Computed values

According to r2SCAN+rVV10, K2TlRhCl8 (space group P2/m) has an electron effective mass m* of 2.50 mₑ.
According to r2SCAN+U, orthorhombic Mn1 O4 Sb1 (space group Pnc2, No. 30) has an electron effective mass m* of 3.40 mₑ.
According to r²SCAN, monoclinic In1 K1 O7 P2 (space group P21/c, No. 14) has an electron effective mass m* of 0.54 mₑ.
At the r2SCAN+rVV10 level, RbSbH2Br8 (space group P-1) shows an electron effective mass m* of 3.10 mₑ.
According to SCAN, Pb5Te2I6 (space group C2/m) has an electron effective mass m* of 0.47 mₑ.
At the r2SCAN+rVV10 level, rhombohedral rubidium cerium scandium sulfide Rb4Ce3ScS8 (space group R-3m, No. 166) shows an electron effective mass m* of 0.85 mₑ.
According to r2SCAN+rVV10, orthorhombic Bi1 Cl1 Cu3 O8 Se2 (space group Pmmn, No. 59) has an electron effective mass m* of 2.30 mₑ.
At the mTASK level, orthorhombic As2 B3 N1 (space group Cmc21, No. 36) shows an electron effective mass m* of 0.31 mₑ.
According to r2SCAN+rVV10, orthorhombic sodium bismuth titanium oxide NaBiTiO4 (space group Pbcm, No. 57) has an electron effective mass m* of 1.10 mₑ.
According to r2SCAN+rVV10, monoclinic C8H14N2O9Sr (space group C2/c, No. 15) has an electron effective mass m* of 12.00 mₑ.
According to r2SCAN+rVV10, rhombohedral barium manganese neptunium sulfide Ba3MnNpS6 (space group R-3c, No. 167) has an electron effective mass m* of 28.00 mₑ.
At the MS-B86bl level, monoclinic Al2 Bi1 In1 P2 (space group Cm, No. 8) shows an electron effective mass m* of 0.09 mₑ.
At the r²SCAN level, Sc3SbIn2F14 (space group Imm2) (at 10 GPa) shows an electron effective mass m* of 3.02 mₑ.
At the r²SCAN level, orthorhombic Er2 O4 S1 Si1 (space group Cmce, No. 64) shows an electron effective mass m* of 2.20 mₑ.
According to r2SCAN+rVV10, Tl2Cr2TiSe6 (space group C2/m) has an electron effective mass m* of 1.70 mₑ.
At the r²SCAN level, orthorhombic scandium gallium nitride Sc4Ga3N7 (space group Immm, No. 71) shows an electron effective mass m* of 0.45 mₑ.
According to r2SCAN+SOC, trigonal scandium gallium aluminum nitride Sc3GaAl2N6 (space group P3m1, No. 156) has an electron effective mass m* of 1.14 mₑ.
According to r2SCAN+U, monoclinic Cr1 Li2 O8 P2 (space group Cc, No. 9) has an electron effective mass m* of 3.60 mₑ.
At the r2SCAN+U+rVV10 level, monoclinic Br4 Cs2 F2 V1 (space group C2/m, No. 12) shows an electron effective mass m* of 24.00 mₑ.
According to r2SCAN+SOC, tetragonal ordered CdSn0.5Si0.5P2 (space group I-4, No. 82) has an electron effective mass m* of 0.14 mₑ.
According to r2SCAN+SOC, monoclinic silver lead selenide Ag2Pb2Se3 (space group C2/m, No. 12) (remark: doubtful: the gap is so narrow that the bands may be inverted) has an electron effective mass m* of 0.20 mₑ.
According to LDA, AsCl5 (space group C2/m) (at 1 GPa) has an electron effective mass m* of 0.53 mₑ.
According to r²SCAN, monoclinic B8 Nd2 O15 (space group P2/c, No. 13) has an electron effective mass m* of 2.70 mₑ.
According to r2SCAN+rVV10, C9H8BrNO2 (space group P-1) has an electron effective mass m* of 6.30 mₑ.